Simulation summary

At the r²SCAN level, TaCoRuIr (Pmmm, no. 47) shows an E_above_hull of 58 meV per atom, a cohesive energy (E$_{coh}$) of 6.90 eV per atom, a DOS(E$_F$) of 0.65 per eV per atom, a bare Sommerfeld coefficient of 6.12 mJ/(mol K²), a density of 15.9 g cm⁻³ and an energy of formation including the spin-orbit interaction of -0.378 eV per atom.
At the LDA level, rock salt YAs shows an average linear CTE at 300 K of 9.290 ppm/°C, a mean Gruneisen parameter ⟨γ⟩ (300 K) of 1.446, a constant-pressure heat capacity (Cp) at 300 K of 47.88 J/(mol K) and a S(298.15 K) of 65.80 J/(mol K).
At the r²SCAN level, Sr$_2$Ag$_4$Ga$_3$Ge (P$\bar{4}$m2, no. 115) shows an E_above_hull of 96 meV per atom, a cohesive energy (E$_{coh}$) of 3.04 eV per atom, a DOS(E$_F$) of 0.41 per eV per atom, a bare Sommerfeld coefficient of 9.6 mJ/(mol K²) and a density of 6.74 g cm⁻³.
At the r²SCAN level, FeCoSi (P6$_3$/mmc, no. 194) shows an E_above_hull of 142 meV per atom, a cohesive energy (E$_{coh}$) of 4.93 eV per atom, a DOS(E$_F$) of 0.63 per eV per atom, a bare Sommerfeld coefficient of 4.47 mJ/(mol K²) and a density of 7.12 g cm⁻³.
At the a learned potential, harmonic, on a structure that the potential relaxed and DFT didn't level, La$_4$Ir$_2$I$_3$ (P$\bar{3}$m1, no. 164) shows a MLIP ratio of the top to the bottom of the first phonon gap (1 if gapless) of 1, an E$_{ZP}$ (ML potential) of 16.6 meV per atom and a vibrational entropy at 298 K from a machine-learning potential of 433.8 J/(mol K).
According to r2SCAN+rVV10, Te$_{57}$Ge$_{30}$Se$_{13}$ glass (remark: a learned potential made the glass) has a vibrational contribution to the entropy at 300 K of 5.56 k_B per atom and an E$_{ZPE}$ of 21.4 meV per atom.
According to PET-OMAD-S (machine-learned potential), YMg3Pt4Sb4 (P-43m) has an average linear CTE at 300 K of 13.15 ppm/°C, a mean Gruneisen parameter ⟨γ⟩ (300 K) of 2.056, a constant-pressure heat capacity (Cp) at 300 K of 293.3 J/(mol K) and a S(298.15 K) of 458.8 J/(mol K).
According to r²SCAN, CrNi$_5$Al$_6$ (Cmmm, no. 65) has an E_above_hull of 56 meV per atom, a cohesive energy (E$_{coh}$) of 4.58 eV per atom, a DOS(E$_F$) of 0.36 per eV per atom, a bare Sommerfeld coefficient of 10.2 mJ/(mol K²) and a density of 5.75 g cm⁻³.
At the r²SCAN level, Ag4TeO5 (I4/m) shows a heat capacity at constant volume (50 K) of 76 J/(mol K), a heat capacity at constant volume (100 K) of 128 J/(mol K), a heat capacity at constant volume (200 K) of 184 J/(mol K), a heat capacity at constant volume (298 K) of 211 J/(mol K), a heat capacity at constant volume (600 K) of 238 J/(mol K) and a heat capacity at constant volume (1000 K) of 245 J/(mol K).
According to r²SCAN, Li$_2$PuPd$_2$P$_2$ (R$\bar{3}$m, no. 166) has an E_above_hull of 0.0 meV per atom, a cohesive energy (E$_{coh}$) of 4.01 eV per atom, a DOS(E$_F$) of 0.61 per eV per atom, a bare Sommerfeld coefficient of 10.01 mJ/(mol K²), a density of 7.91 g cm⁻³ and an energy of formation including the spin-orbit interaction of -0.957 eV per atom.
At the r²SCAN level, Fe$_2$SnSb$_2$ (C2/c, no. 15) shows an E_above_hull of 175 meV per atom, a cohesive energy (E$_{coh}$) of 3.37 eV per atom, a DOS(E$_F$) of 0.62 per eV per atom, a bare Sommerfeld coefficient of 7.30 mJ/(mol K²), a density of 7.48 g cm⁻³ and an energy of formation including the spin-orbit interaction of 0.169 eV per atom.
At the r²SCAN level, VRu6Ga5 (Immm) shows an E_above_hull of 0.0 meV per atom, a cohesive energy (E$_{coh}$) of 5.14 eV per atom, a DOS(E$_F$) of 0.64 per eV per atom, a bare Sommerfeld coefficient of 18.2 mJ/(mol K²) and a density of 10.37 g cm⁻³.